We ran r2SCAN+U with spin–orbit coupling on p-type conduction in cubic Ni₂Sc₂O₇ (Fd3̄m, no. 227) (remark: The undoped crystal's own electrons and holes change the coefficient by 10 μV/K or more up to 10¹⁹ per cm³ at 900 K, and the second set's often at heavier doping and lower temperature too. Those values hang on the gap, and on giving electrons and holes the same relaxation time. HSE06 gives these bands a gap of 1.99 eV) and found that its S (600 K, doping 1e+18 cm⁻³) is 770 μV K⁻¹, its S (600 K, doping 1e+19 cm⁻³) is 574 μV K⁻¹, its S (600 K, doping 1e+20 cm⁻³) is 376 μV K⁻¹ and its S (600 K, doping 1e+21 cm⁻³) is 186 μV K⁻¹.